Simulation summary

Ti3RhN in Cmcm, neutral Ti vacancy, site 4c at 0 0.05 0.25, Ti-rich | DFT (r2SCAN) | unrelaxed E_form: 4.16 eV | ΔM_tot: 0.0 μ_B
LaZnGa in P6₃/mmc, #194, V_La⁰ center, La-rich | DFT (r2SCAN) (remark: Another defect let the crystal relax to a form that is 20 meV per atom lower, so the crystal is unstable at 0 K, and these numbers are for the undistorted form) | unrelaxed E_form: 3.57 eV
Sr2Au3Ga5 in Ibam, neutral Ga vacancy, site 4b at 0.5 0 0.25, Ga-rich | DFT (r2SCAN) | unrelaxed E_form: 1.06 eV
Mn₃Co₂₀B₆ in Fm3̄m, #225, V_Mn⁰ center, site 4a at 0 0 0, Mn-rich | DFT (r2SCAN) | unrelaxed E_form: 1.97 eV | ΔM_tot: -1.4 μ_B
Heusler MgNi₂In in Fm3̄m, #225, V_Ni⁰ center, Ni-rich | DFT (r2SCAN) | unrelaxed E_form: 0.16 eV | ΔM_tot: 0.0 μ_B
strontium peroxide (SrO₂) in I4/mmm, #139, V_Sr⁰ center, Sr-rich | DFT (r2SCAN) | unrelaxed E_form: 8.32 eV | ΔM_tot: 2 μ_B
polydymite (trinickel tetrasulfide), V_S⁰ center, S-rich | DFT (r2SCAN) | unrelaxed E_form: 2.01 eV | ΔM_tot: -0.5 μ_B
La₃Ni₂Pt₂Ge₄ in Immm, #71, V_Ni⁰ center, Ni-rich | DFT (r2SCAN) | unrelaxed E_form: 1.00 eV | ΔM_tot: 0.0 μ_B
Zr₂Ga in I4/mcm, #140, V_Ga⁰ center, Ga-rich | DFT (r2SCAN) | unrelaxed E_form: 2.72 eV | ΔM_tot: 0.0 μ_B
La₄Si₂O₇Se₃ in I4₁/amd, #141, V_Se⁰ center, site 4a at 0 0.75 0.12, Se-rich | DFT (r2SCAN) | unrelaxed E_form: 4.48 eV | ΔM_tot: 0.0 μ_B
face-centered cubic silver, V_Ag⁰ center, Ag-rich | DFT (r2SCAN) | unrelaxed E_form: 0.89 eV | ΔM_tot: 0.0 μ_B
ordered Ge₀.₃₁₂₅Si₀.₆₈₇₅ in P1, #1, V_Si⁰ center, site 1a at 0.37 0.29 0.87, Si-rich | DFT (r2SCAN) (remark: ends as Ge on Si's site beside a vacancy of Ge) | unrelaxed E_form: 4.17 eV | ΔM_tot: 0.0 μ_B
tiemannite (mercury selenide), V_Se⁰ center, Se-rich | r2SCAN+rVV10 (remark: ends as Hg on Se's site beside a vacancy of Hg) | unrelaxed E_form: 2.81 eV
silver aluminum telluride (AgAlTe₂) in I4̄2d, #122, V_Te⁰ center, Te-rich | r2SCAN+rVV10 | unrelaxed E_form: 4.06 eV | ΔM_tot: 0.0 μ_B
Ba₄MgAu in P1̄, #2, V_Au⁰ center, Au-rich | DFT (r2SCAN) | unrelaxed E_form: 1.86 eV
NiAs-type IrSn, V_Sn⁰ center, Sn-rich | DFT (r2SCAN) (remark: ends as Ir on Sn's site beside a vacancy of Ir) | unrelaxed E_form: 4.38 eV | ΔM_tot: 0.0 μ_B
Sc₂GeN in R3̄m, #166, V_Ge⁰ center, Ge-rich | DFT (r2SCAN) | unrelaxed E_form: 1.96 eV
MgPd5P in P4/mmm, neutral P vacancy, P-rich | DFT (r2SCAN) | unrelaxed E_form: 3.97 eV | ΔM_tot: 0.0 μ_B